Computed values

DFT-r2SCAN predicts that Mg4TiGe3O12 [R-3] has a total spin moment per formula unit of 0.00 μB. DFT-PBEsol gives Ti9C8As2 [P-3m1] a magnetic moment of 0.00 μB per formula unit. WC gives Ti2CoCu [P4/mmm] a net magnetic moment per f.u. of 0.40 Bohr magnetons. DFT-PBEsol predicts that Co3Cu3Bi2 [Amm2] (remark: another spin order may be lower) has a magnetic moment of 4.24 μB/formula unit. DFT-r2SCAN predicts that LiCuBe6Al [R3m] has a net moment per formula unit of 0.00 μB. r²SCAN+rVV10 predicts that WF5 [P-1] has a total spin moment per formula unit of 0.00 μB. HSE06+D3 gives BiGaO3 [R3c] a magnetic moment per formula unit of 0.00 μB. r²SCAN+rVV10 predicts that HfSiS [P4/nmm] has a magnetic moment of 0.00 μB/formula unit.